Au5Ta (space group P-62m, #189)
functional: r²SCAN
unit cell volume (Z = 1): 104.0 Å³

CoBa2TeO6 (space group Fm-3m, #225)
functional: r²SCAN+U
conventional cell volume (40 atoms): 542.4 Å³
volume per atom: 13.56 Å³

cubic HfO2
functional: r²SCAN
unit cell volume: 127.5 Å³
number of atoms in the cell: 12

Al2CO (space group Pna21, #33)
functional: r²SCAN
cell volume (16 atoms): 177.9 Å³

In2N (space group P-3m1)
functional: r²SCAN
unit cell volume (Z = 2): 115.6 Å³

Cu5Ag3 (space group Cm, #8)
functional: EAM (force field)
conventional cell volume: 228.2 Å³
number of formula units Z: 2
volume per atom: 14.26 Å³

MgScY2 (space group P4mm, #99)
functional: GGA-PBEsol
volume of the unit cell (4 atoms): 107.8 Å³

Cr2MgO4 (space group Cmcm, #63)
functional: B3LYP
cell volume V (28 atoms): 267.1 Å³